LDA gives Li2SrGeSe4 (I-42m) a cell volume of 362.6 Å³, a number of formula units Z of 2 and a volume per atom of 22.66 Å³.
HSE06 predicts that AuBHg₂S₂Se₂ (#31) has a volume of the conventional unit cell (Z = 2) of 361.0 Å³.
r2SCAN+rVV10 gives Hf₂In₂P₂Se₁₂ (#2) a cell volume V (36 atoms) of 929.9 Å³.
r2SCAN+rVV10 predicts that BaIr2Si2 (P21/c) has a volume of the unit cell (Z = 4) of 407.4 Å³ and a volume per atom of 20.37 Å³.
r2SCAN predicts that AuLi₂Sn (#216) has a unit-cell volume of 271.8 Å³, a number of atoms in the cell of 16 and a volume per atom of 16.99 Å³.
PBEsol predicts that BeMg₇S₆Se₂ (#156) has a volume of the unit cell of 357.2 Å³ and a number of formula units Z of 1.
r2SCAN predicts that Hf₃MgN (#63) has a volume of the unit cell (Z = 4) of 355.0 Å³.
PBEsol gives body-centered cubic molybdenum a cell volume (2 atoms) of 30.73 Å³.